Calculated properties

With r²SCAN, we obtain for cubic cadmium peroxide (Pa-3, cubic) (-3.6% equibiaxial strain in (110)) a softest optical mode frequency at q = 0 (negative if unstable) of 70.12 cm⁻¹, a ⟨ε∞⟩ of 3.909 and a static refractive index n(0) averaged over directions of 1.977.
Calculations on Li2O (dilithium oxide) (Pnma, orthorhombic) with HSE yield a computed minimum direct energy gap of 7.49 eV.
With HSEsol, we obtain for Ta2Nb2Mo3Pt (Pmmm, orthorhombic) a volume of 16.2 Å³/atom.
With r²SCAN, we obtain for Li3PuS4 (P2/c) a hole effective mass along the b axis of 0.99 m0, a hole mass mh at 4 degrees from [101] of 1.1 m0 and a hole mass mh at 3 degrees from [10−1] of 15 m0.